Simulation summary

* Cs2Cu3IrF12 in R-3m: HSE calculated electronic band gap 2.12 eV